{"compound": "V3Ni10Al", "space_group": "C2/m, #12", "method": "r2SCAN", "unit cell volume (56 atoms) [Å³]": 618.2}
{"compound": "CoAg2Cu", "space_group": "Ama2", "method": "EAM (force field)", "cell volume V (16 atoms) [Å³]": 233.3, "volume per atom [Å³]": 14.58}
{"compound": "CuCr2S4", "space_group": "P2/m", "method": "PET-OMat-S (machine-learned potential)", "unit cell volume [Å³]": 116.2, "number of atoms in the cell": 7}
{"compound": "orthorhombic tridymite (SiO2)", "space_group": "C2221, #20", "method": "SevenNet-0 (machine-learned potential)", "conventional cell volume (Z = 8) [Å³]": 379.2}
{"compound": "LiScMo3O8", "space_group": "P3m1, #156", "method": "r²SCAN+U", "unit cell volume [Å³]": 140.8, "number of formula units Z": 1}
{"compound": "SrIrCuZn", "space_group": "R3m, #160", "method": "r2SCAN", "unit cell volume (hexagonal axes) [Å³]": 254.6, "number of atoms in the cell": 12}
{"compound": "KSc12Te15", "space_group": "P-62m, #189", "method": "r²SCAN+rVV10", "cell volume V (Z = 1) [Å³]": 831.0}
{"compound": "SnCdSe2", "space_group": "P4/mmm, #123", "method": "MACE-MPA-0 (machine-learned potential)", "conventional cell volume (4 atoms) [Å³]": 102.4, "volume per atom [Å³]": 25.60}
{"compound": "Ti4CoNi3Si4", "space_group": "Pm, #6", "method": "PBE", "cell volume V [Å³]": 158.0, "number of atoms in the cell": 12}
{"compound": "AuF2", "space_group": "Cmce, #64", "method": "rVV10", "unit cell volume (12 atoms) [Å³]": 189.0}
{"compound": "Cu3O4", "space_group": "C2/m, #12", "method": "r²SCAN+U", "cell volume V [Å³]": 145.3, "number of atoms in the cell": 14}
{"compound": "ZrNb3", "space_group": "Fm-3m, #225", "method": "vdW-DF-cx", "volume of the unit cell (Z = 4) [Å³]": 296.7}
{"compound": "Cu2CdSiTe3S", "space_group": "Cm, #8", "method": "r2SCAN", "volume of the unit cell [Å³]": 408.6, "number of atoms in the cell": 16, "volume per atom [Å³]": 25.54}
{"compound": "CoP3", "space_group": "Im-3, #204", "method": "PET-MAD-S 1.6 (machine-learned potential)", "unit cell volume (32 atoms) [Å³]": 460.1}
{"compound": "HfTe", "space_group": "P-6m2, #187", "method": "r2SCAN", "unit cell volume [Å³]": 46.88, "number of atoms in the cell": 2}
{"compound": "VCl3", "space_group": "C2/m, #12", "method": "rVV10", "conventional cell volume [Å³]": 359.2, "number of formula units Z": 4}
{"compound": "RbLiSnCl6", "space_group": "P312, #149", "method": "r2SCAN", "conventional cell volume [Å³]": 271.1, "number of atoms in the cell": 9}
{"compound": "Pb3HfSiS7", "space_group": "P-3, #147", "method": "r²SCAN+rVV10", "unit cell volume [Å³]": 641.3, "number of atoms in the cell": 24}
{"compound": "HfTaSi", "space_group": "Pnma, #62", "method": "PET-MAD-S 1.6 (machine-learned potential)", "unit cell volume (12 atoms) [Å³]": 209.1}
{"compound": "Al4AsS3", "space_group": "I4/mmm", "method": "r2SCAN", "unit cell volume (Z = 2) [Å³]": 277.0}
{"compound": "CaB6", "space_group": "Pm-3m, #221", "method": "PBE", "volume of the unit cell [Å³]": 71.35, "number of formula units Z": 1, "volume per atom [Å³]": 10.19}
{"compound": "FeCo4Zn", "space_group": "C2/m, #12", "method": "PBEsol", "unit cell volume (12 atoms) [Å³]": 130.5}
{"compound": "La3PdNi2", "space_group": "P4/mmm, #123", "method": "r²SCAN+rVV10", "volume of the unit cell [Å³]": 134.9, "number of formula units Z": 1, "volume per atom [Å³]": 22.49}
{"compound": "Tl2O3", "space_group": "P21, #4", "method": "r2SCAN", "cell volume (20 atoms) [Å³]": 290.2}